First-principles data

Compound & Space group & System & Functional & Electronic specific heat coefficient [mJ/(mol K²)] \\
\hline
IrNi2Sb6 & P-31m & - & PBEsol+DMFT & 6.687 \\
orthorhombic In$_2$LaRh & Cmcm & - & PBEsol+DMFT & 4.356 \\
BaLaTi2O6 & P4/mmm & - & PBEsol+DMFT & 11.61 \\
orthorhombic CN$_2$Nb$_2$W & Amm2 & - & PBEsol+DMFT & 1.104 \\
orthorhombic CHfV$_2$ & Cmmm & - & PBEsol+DMFT & 8.184 \\
tetragonal AlGa$_4$MgNi$_6$ & I4/mmm & - & PBEsol+DMFT & 16.24 \\
tetragonal CuRhSb$_2$Sr & P4/nmm & (100) facet, slab thickness = 4.5 Å & PBEsol+DMFT & 6.590 \\
cubic Co$_3$Sb & Pm$\bar{3}$m & - & PBEsol+DMFT & 31.404 \\
cubic Be$_5$Fe & F$\bar{4}$3m & [001] axis strained uniaxially by +1.5% & PBEsol+DMFT & 26.868 \\
monoclinic CCr$_4$P$_3$ & C2 & at p = 12 GPa & PBEsol+DMFT & 14.832 \\
tetragonal CrIr$_2$ & I4/mmm & constrained to the CrPt$_2$ lattice & PBEsol+DMFT & 9.462 \\
cubic CuNi & Pm$\bar{3}$m & - & PBEsol+DMFT & 16.908 \\
cubic VW$_3$ & Fm$\bar{3}$m & - & PBEsol+DMFT & 4.196 \\
In2CuTiS4 & Amm2 & - & PBEsol+DMFT & 15.504 \\
B19 PdTi & - & - & PBEsol+DMFT & 7.242 \\
NdPd₂Ge₂ & I4/mmm & - & PBEsol+DMFT & 6.010 \\
tetragonal AlNi$_5$Re & P4/mmm & - & PBEsol+DMFT & 22.736 \\
Co5Cu3 & R-3m & +0.75% biaxial strain in the (0001) plane & PBEsol+DMFT & 178.56 \\
rhombohedral CuO$_2$Pt & R$\bar{3}$m & - & PBEsol+DMFT & 15.352 \\
Ni2Sn3 & P-3m1 & on the lattice of Ni2In3 & PBEsol+DMFT & 6.225 \\
tetragonal KP$_2$Rh$_2$ & I4/mmm & (100) facet, slab thickness = 3.9 Å & PBEsol+DMFT & 6.285 \\
HfPdHg2 & P4/mmm & - & PBEsol+DMFT & 7.360 \\
trigonal As$_2$HfNi$_2$ & P$\bar{3}$m1 & (11$\bar{2}$0) facet, slab thickness = 5.9 Å & PBEsol+DMFT & 9.230 \\
monoclinic AsOPTi$_6$ & Cm & - & PBEsol+DMFT & 17.991 \\